DFT results

Compound  Method  Result
chalcopyrite BeGeAs2  DFT-r2SCAN  VBM shift per unit temperature at room temperature excluding lattice expansion 0.12 meV/K; shift of the valence band top due to zero-point vibrations in a fixed cell 26 meV; valence band edge shift at room temperature (fixed lattice) 48 meV
2H-tungsten diselenide  DFT-r2SCAN  VBM shift per unit temperature at room temperature excluding lattice expansion 0.01 meV/K; shift of the valence band top due to zero-point vibrations in a fixed cell 3 meV; valence band edge shift at room temperature (fixed lattice) 3 meV
pyrophyllite dehydroxylate (Al2Si4O11)  DFT-r2SCAN  VBM shift per unit temperature at room temperature excluding lattice expansion 0.75 meV/K; shift of the valence band top due to zero-point vibrations in a fixed cell 632 meV; valence band edge shift at room temperature (fixed lattice) 744 meV
kesterite-type CZTS  DFT-r2SCAN  conduction band edge slope dE_c/dT at room temperature with fixed lattice parameters -0.16 meV/K; CBM ZPR (fixed lattice) -32 meV; fixed-lattice ΔE_CBM(300 K) -64 meV